Simulation summary

akimotoite (magnesium metasilicate), at a pressure of 12 GPa by BLYP → average electron effective mass 0.42 mₑ
trigonal ScGaAlN3 in P3m1, at the lattice parameters of ScInAlN3 by PBEsol → average electron effective mass 0.46 mₑ